Computed values

Formula, Space group, Case, Functional, Remark, Result
Cu3Au-type Mn₃Ge, -, under biaxial strain of +2% in the (001) plane, HSEsol, doubtful, lowest zone-center optical phonon frequency (negative if imaginary) 143.5 1/cm
MgInGa, F4̄3m, -, r²SCAN, -, wavelength of the reflectance dip 420 nm; reflectance at the dip minimum 67 %
barium ditelluride (BaTe₂), Pnma, n-type carriers, HSE06+SOC, -, (PF/τ)_max (300 K) 11 ×10¹⁰ W/(m K² s); (PF/τ)_max (600 K) 20 ×10¹⁰ W/(m K² s); (PF/τ)_max (900 K) 27 ×10¹⁰ W/(m K² s)
Mn2Fe3Cr(PO4)6, P1, -, r2SCAN+U, -, volume 12.0 Å3/atom
Mg₂Zn₂Al, P4/mbm, "(100)-oriented surface, film thickness 13.2 Å", LDA, -, DOS near EF (about ±0.2 eV) 0.431 states/eV per atom
NbS₂H, R3m, -, SOGGA, -, one-third of the trace of the high-frequency dielectric tensor 10.27; directionally averaged long-wavelength refractive index 3.205
BaSrTi₂O₆(100) [perovskite (110)] on a LuNiSb(110) substrate, -, -, r2SCAN+rVV10 with HSE06 band edges, -, valence band offset (BaSrTi₂O₆ relative to LuNiSb) -3.31 eV; conduction band offset (BaSrTi₂O₆ relative to LuNiSb) -0.35 eV
Zr₁₂In₃Bi, Pmmm, -, r²SCAN, -, calculated band gap Eg 0.00 eV